First-principles data

Within DFT-r2SCAN, orthorhombic TlCuZrSe<sub>3</sub> in Cmcm is found to have a Zr-site V<sub>zz</sub> of 2.37 ×10²¹ V/m², an EFG asymmetry (Zr) of 0.84, a magnitude of e²qQ/h at the Zr site of 10.1 MHz and a highest Zr NQR frequency of 2.74 MHz.

Within DFT-r2SCAN, hexagonal SrAgAs in P-62m is found to have a Sr-site V<sub>zz</sub> of 3.13 ×10²¹ V/m², an EFG asymmetry (Sr) of 0.45, a magnitude of e²qQ/h at the Sr site of 23.1 MHz, a highest Sr NQR frequency of 3.78 MHz, an Ag-site V<sub>zz</sub> of 2.58 ×10²¹ V/m² and an EFG asymmetry (Ag) of 0.48.

Within DFT-r2SCAN, rhombohedral Y<sub>5</sub>Co<sub>2</sub>B<sub>6</sub> in R-3m is found to have a Co-site V<sub>zz</sub> of -1.12 ×10²¹ V/m², an EFG asymmetry (Co) of 0.00, a magnitude of e²qQ/h at the Co site of 11.3 MHz, a highest Co NQR frequency of 2.43 MHz, a B-site V<sub>zz</sub> of 0.50 ×10²¹ V/m² and an EFG asymmetry (B) of 0.19.

Within r2SCAN+U, orthorhombic CsMgTiF<sub>6</sub> in Imma is found to have a Cs-site V<sub>zz</sub> of -1.45 ×10²¹ V/m², an EFG asymmetry (Cs) of 0.33, a magnitude of e²qQ/h at the Cs site of 0.120 MHz, a highest Cs NQR frequency of 0.025 MHz, a Mg-site V<sub>zz</sub> of -1.37 ×10²¹ V/m² and an EFG asymmetry (Mg) of 0.04.

Within r2SCAN+rVV10, monoclinic Rb<sub>2</sub>TeBr<sub>4</sub>F<sub>2</sub> in C2/m is found to have a Rb-site V<sub>zz</sub> of -2.64 ×10²¹ V/m², an EFG asymmetry (Rb) of 0.97, a magnitude of e²qQ/h at the Rb site of 8.53 MHz, a highest Rb NQR frequency of 4.89 MHz, a Te-site V<sub>zz</sub> of 20.3 ×10²¹ V/m² and an EFG asymmetry (Te) of 0.04.

orthorhombic SrRu<sub>3</sub>Sn<sub>6</sub> in Cmcm was studied in DFT-r2SCAN, where its Sr-site V<sub>zz</sub> equals -2.52 ×10²¹ V/m², its EFG asymmetry (Sr) equals 0.57, its magnitude of e²qQ/h at the Sr site equals 18.5 MHz and its highest Sr NQR frequency equals 3.01 MHz.

Within DFT-r2SCAN, monoclinic Fe<sub>2</sub>Ni<sub>8</sub>Sn in C2/m is found to have a Fe-site V<sub>zz</sub> of -0.52 ×10²¹ V/m², an EFG asymmetry (Fe) of 0.73, a Sn-site V<sub>zz</sub> of -2.81 ×10²¹ V/m² and an EFG asymmetry (Sn) of 0.55.

Within DFT-r2SCAN, hexagonal SmHS in P-6m2 is found to have a H-site V<sub>zz</sub> of -0.53 ×10²¹ V/m², an EFG asymmetry (H) of 0.00, a magnitude of e²qQ/h at the H site of 0.036 MHz, a highest H NQR frequency of 0.027 MHz, a S-site V<sub>zz</sub> of 1.36 ×10²¹ V/m² and an EFG asymmetry (S) of 0.00.

Within r2SCAN+rVV10, 1T-TaSe<sub>2</sub> is found to have a Ta-site V<sub>zz</sub> of -17.9 ×10²¹ V/m², an EFG asymmetry (Ta) of 0.00, a magnitude of e²qQ/h at the Ta site of 1372 MHz, a highest Ta NQR frequency of 294 MHz, a Se-site V<sub>zz</sub> of -1.80 ×10²¹ V/m² and an EFG asymmetry (Se) of 0.00.

Within DFT-r2SCAN, orthorhombic CaPbTi<sub>2</sub>O<sub>6</sub> in Amm2 is found to have a Ca-site V<sub>zz</sub> of 2.12 ×10²¹ V/m², an EFG asymmetry (Ca) of 0.33, a magnitude of e²qQ/h at the Ca site of 2.10 MHz, a highest Ca NQR frequency of 0.444 MHz, a Pb-site V<sub>zz</sub> of -17.8 ×10²¹ V/m² and an EFG asymmetry (Pb) of 0.94.

Within DFT-r2SCAN, orthorhombic BaGa<sub>2</sub>Sn in Pnma is found to have a Ba-site V<sub>zz</sub> of -0.62 ×10²¹ V/m², an EFG asymmetry (Ba) of 0.58, a magnitude of e²qQ/h at the Ba site of 3.55 MHz, a highest Ba NQR frequency of 1.87 MHz, a Sn-site V<sub>zz</sub> of 10.5 ×10²¹ V/m² and an EFG asymmetry (Sn) of 0.66.

orthorhombic RbAgMnTe<sub>2</sub> in Cmme was studied in r2SCAN+rVV10, where its Mn-site V<sub>zz</sub> equals 2.45 ×10²¹ V/m², its EFG asymmetry (Mn) equals 0.26, its magnitude of e²qQ/h at the Mn site equals 19.6 MHz, its highest Mn NQR frequency equals 5.79 MHz, its Te-site V<sub>zz</sub> equals -9.34 ×10²¹ V/m² and its EFG asymmetry (Te) equals 0.58.

Within DFT-r2SCAN, monoclinic RhSnAs in P2<sub>1</sub>/c is found to have a Rh-site V<sub>zz</sub> of -2.26 ×10²¹ V/m², an EFG asymmetry (Rh) of 0.52, a Sn-site V<sub>zz</sub> of 14.5 ×10²¹ V/m², an EFG asymmetry (Sn) of 0.14, an As-site V<sub>zz</sub> of -8.78 ×10²¹ V/m² and an EFG asymmetry (As) of 0.53.

monoclinic Ga<sub>2</sub>SbTe<sub>4</sub>Cl<sub>7</sub> in P2<sub>1</sub>/c was studied in r2SCAN+rVV10, where its Sb-site V<sub>zz</sub> equals -19.9 ×10²¹ V/m², its EFG asymmetry (Sb) equals 0.38, its magnitude of e²qQ/h at the Sb site equals 262 MHz and its highest Sb NQR frequency equals 76.4 MHz.

hexagonal La<sub>3</sub>Pt<sub>2</sub>AuIn<sub>3</sub> in P-62m was studied in DFT-r2SCAN, where its La-site V<sub>zz</sub> equals -6.86 ×10²¹ V/m², its magnitude of e²qQ/h at the La site equals 34.2 MHz, its highest La NQR frequency equals 7.31 MHz, its In-site V<sub>zz</sub> equals -6.91 ×10²¹ V/m² and its EFG asymmetry (In) equals 0.19.

Within DFT-r2SCAN, tetragonal Sc<sub>5</sub>Mg<sub>2</sub>Ir<sub>2</sub>Pd in P4/mbm is found to have a Mg-site V<sub>zz</sub> of -0.67 ×10²¹ V/m², an EFG asymmetry (Mg) of 0.15, a magnitude of e²qQ/h at the Mg site of 3.21 MHz, a highest Mg NQR frequency of 0.958 MHz, a Pd-site V<sub>zz</sub> of -2.51 ×10²¹ V/m² and an EFG asymmetry (Pd) of 0.00.

Ca2MgRh5B2 in P4/mbm was studied in DFT-r2SCAN, where its Ca-site V<sub>zz</sub> equals 5.16 ×10²¹ V/m², its EFG asymmetry (Ca) equals 0.26, its magnitude of e²qQ/h at the Ca site equals 5.09 MHz, its highest Ca NQR frequency equals 1.08 MHz, its Mg-site V<sub>zz</sub> equals -0.27 ×10²¹ V/m² and its EFG asymmetry (Mg) equals 0.00.

Within DFT-r2SCAN, MgIn5 in P-6m2 is found to have a Mg-site V<sub>zz</sub> of -0.03 ×10²¹ V/m².

Within DFT-r2SCAN, monoclinic Eu(BF<sub>4</sub>)<sub>2</sub> in C2/m is found to have a Eu-site V<sub>zz</sub> of -13.7 ×10²¹ V/m², an EFG asymmetry (Eu) of 0.71, a magnitude of e²qQ/h at the Eu site of 299 MHz, a highest Eu NQR frequency of 83.0 MHz, a B-site V<sub>zz</sub> of 0.097 ×10²¹ V/m² and an EFG asymmetry (B) of 0.88.

Within r2SCAN+rVV10, tetragonal Rb<sub>2</sub>BiInTe<sub>4</sub> in I-42m is found to have a Rb-site V<sub>zz</sub> of 3.42 ×10²¹ V/m², an EFG asymmetry (Rb) of 0.48, a magnitude of e²qQ/h at the Rb site of 11.1 MHz, a highest Rb NQR frequency of 5.74 MHz, a Bi-site V<sub>zz</sub> of 0.46 ×10²¹ V/m² and an EFG asymmetry (Bi) of 0.00.

Within DFT-r2SCAN, matlockite-type TbOCl is found to have an O-site V<sub>zz</sub> of 0.26 ×10²¹ V/m², an EFG asymmetry (O) of 0.00, a magnitude of e²qQ/h at the O site of 0.163 MHz and a highest O NQR frequency of 0.049 MHz.

Within DFT-r2SCAN, monoclinic Ba<sub>2</sub>GaSn<sub>2</sub> in C2/m is found to have a Ga-site V<sub>zz</sub> of -1.22 ×10²¹ V/m², an EFG asymmetry (Ga) of 0.97, a magnitude of e²qQ/h at the Ga site of 5.04 MHz and a highest Ga NQR frequency of 2.89 MHz.

Within DFT-r2SCAN, CaSi in Pnma is found to have a Ca-site V<sub>zz</sub> of 1.53 ×10²¹ V/m², an EFG asymmetry (Ca) of 0.27, a magnitude of e²qQ/h at the Ca site of 1.51 MHz, a highest Ca NQR frequency of 0.320 MHz, a Si-site V<sub>zz</sub> of -2.94 ×10²¹ V/m² and an EFG asymmetry (Si) of 0.90.

monoclinic CsLiPbS<sub>2</sub> in C2/m was studied in r2SCAN+rVV10, where its Cs-site V<sub>zz</sub> equals -8.71 ×10²¹ V/m², its EFG asymmetry (Cs) equals 0.26, its magnitude of e²qQ/h at the Cs site equals 0.722 MHz, its highest Cs NQR frequency equals 0.154 MHz, its Li-site V<sub>zz</sub> equals -0.055 ×10²¹ V/m² and its EFG asymmetry (Li) equals 0.82.

Within r2SCAN+rVV10, Cs2PaSeI5 in I4mm is found to have a Cs-site V<sub>zz</sub> of -1.07 ×10²¹ V/m², an EFG asymmetry (Cs) of 0.23, a magnitude of e²qQ/h at the Cs site of 0.089 MHz, a highest Cs NQR frequency of 0.019 MHz, a Pa-site V<sub>zz</sub> of -13.1 ×10²¹ V/m² and an EFG asymmetry (Pa) of 0.00.

monoclinic Ba<sub>3</sub>Zn<sub>2</sub>Ge<sub>4</sub> in C2/m was studied in DFT-r2SCAN, where its Zn-site V<sub>zz</sub> equals 7.39 ×10²¹ V/m², its EFG asymmetry (Zn) equals 0.29, its magnitude of e²qQ/h at the Zn site equals 21.8 MHz and its highest Zn NQR frequency equals 6.44 MHz.

tetragonal K<sub>2</sub>SeBr<sub>6</sub> in P4/mnc was studied in r2SCAN+rVV10, where its K-site V<sub>zz</sub> equals 1.03 ×10²¹ V/m², its EFG asymmetry (K) equals 0.27, its magnitude of e²qQ/h at the K site equals 1.51 MHz, its highest K NQR frequency equals 0.762 MHz, its Se-site V<sub>zz</sub> equals 1.50 ×10²¹ V/m² and its EFG asymmetry (Se) equals 0.00.

Within DFT-r2SCAN, BaCaGa in P4/nmm is found to have a Ba-site V<sub>zz</sub> of 1.84 ×10²¹ V/m², an EFG asymmetry (Ba) of 0.00, a magnitude of e²qQ/h at the Ba site of 10.5 MHz, a highest Ba NQR frequency of 5.25 MHz, a Ca-site V<sub>zz</sub> of 0.45 ×10²¹ V/m² and an EFG asymmetry (Ca) of 0.00.

Within DFT-r2SCAN, rhombohedral Co<sub>2</sub>Sb<sub>3</sub> in R-3c is found to have a Co-site V<sub>zz</sub> of 0.43 ×10²¹ V/m², an EFG asymmetry (Co) of 0.00, a magnitude of e²qQ/h at the Co site of 4.32 MHz, a highest Co NQR frequency of 0.926 MHz, a Sb-site V<sub>zz</sub> of 25.8 ×10²¹ V/m² and an EFG asymmetry (Sb) of 0.16.

hexagonal Sc<sub>2</sub>RuZn<sub>3</sub> in P6<sub>3</sub>/mmc was studied in DFT-r2SCAN, where its Sc-site V<sub>zz</sub> equals 1.91 ×10²¹ V/m², its EFG asymmetry (Sc) equals 0.00, its magnitude of e²qQ/h at the Sc site equals 10.2 MHz, its highest Sc NQR frequency equals 2.18 MHz, its Ru-site V<sub>zz</sub> equals -5.33 ×10²¹ V/m² and its EFG asymmetry (Ru) equals 0.00.

Within DFT-r2SCAN, tetragonal Mg<sub>2</sub>Pd<sub>4</sub>Pt<sub>2</sub>B in I4/mmm is found to have a Mg-site V<sub>zz</sub> of 0.30 ×10²¹ V/m², an EFG asymmetry (Mg) of 0.00, a magnitude of e²qQ/h at the Mg site of 1.46 MHz, a highest Mg NQR frequency of 0.439 MHz and an EFG asymmetry (Pd) of 0.36.

Within DFT-r2SCAN, orthorhombic MgIrPdZn in Pmmm is found to have a Mg-site V<sub>zz</sub> of 1.27 ×10²¹ V/m², an EFG asymmetry (Mg) of 0.44, a magnitude of e²qQ/h at the Mg site of 6.13 MHz, a highest Mg NQR frequency of 1.77 MHz, a Pd-site V<sub>zz</sub> of -4.57 ×10²¹ V/m² and an EFG asymmetry (Pd) of 0.59.